Computed values

## ZrTa2O6 (No. 14)
r²SCAN results
density: 8.37 g/cm³
energy above competing phases: 60 meV/atom
cohesive energy: 7.41 eV/atom

## Y2C3Te (No. 12)
r²SCAN+rVV10 results
density: 4.18 g/cm³
energy above competing phases: 257 meV/atom
cohesive energy: 6.27 eV/atom

## Nd2Cd6S9 (No. 162)
r²SCAN results
density: 4.63 g/cm³
energy above competing phases: 52 meV/atom

## GaV3O8 (No. 8)
r²SCAN+U results
density: 4.26 g/cm³
energy above competing phases: 29 meV/atom

## AgTiVO5 (No. 15)
r²SCAN results
density: 4.73 g/cm³

## GeIrF8 (No. 29)
r²SCAN+rVV10 results
density: 5.77 g/cm³
energy above competing phases: 0 meV/atom
cohesive energy: 3.96 eV/atom

## Ta2AlSe2 (No. 166)
r²SCAN+D3(BJ) results
density: 9.285 g/cm³
mean distance to the nearest neighbour: 2.596 Å
lattice constant a: 3.236 Å
lattice constant c: 32.34 Å
mean distance from the Al site to its 6 nearest neighbours: 2.841 Å

## Cu2CdPbS4 (No. 121)
r²SCAN results
density: 5.408 g/cm³
mean distance to the nearest neighbour: 2.371 Å
lattice constant a: 5.637 Å
lattice constant c: 11.11 Å
mean distance from the Pb site to its 4 nearest neighbours: 2.593 Å